DFT results

formula, space group, theory, result
Co2CuSrF8, No. 65, r2SCAN+rVV10, cell volume V 316.3 Å³; number of atoms in the cell 24
Pb4TeSe3, C2/m, GFN1-xTB (tight binding), cell volume V 431.3 Å³; number of atoms in the cell 16
Fe6TcSi, No. 65, r2SCAN, cell volume V 768.6 Å³; number of formula units Z 8
Al2In3P3As2, No. 44, LDA, cell volume V 476.0 Å³; number of atoms in the cell 20
Re4PrSi2, No. 65, PBEsol, cell volume V 235.6 Å³; number of formula units Z 2; volume per atom 16.83 Å³
cubic BN, -, MACE-MPA-0+D3(BJ) (machine-learned potential), cell volume V 47.24 Å³; number of formula units Z 4; volume per atom 5.904 Å³
Co3Cu, No. 166, PBE, cell volume V (hexagonal axes) 133.7 Å³; number of formula units Z 3
chalcopyrite SnCdAs2, -, LDA, cell volume V 437.5 Å³; number of atoms in the cell 16
MoReNb4, No. 10, PBEsol, cell volume V 99.10 Å³; number of formula units Z 1; volume per atom 16.52 Å³
GaN, -, PET-MAD-S 1.6 (machine-learned potential), cell volume V (Z = 2) 45.48 Å³
SnSi4C5, No. 156, PET-OMAD-S (machine-learned potential), cell volume V 114.0 Å³; number of atoms in the cell 10
Bi2YSbTe6, No. 11, r2SCAN+rVV10, cell volume V (Z = 2) 694.0 Å³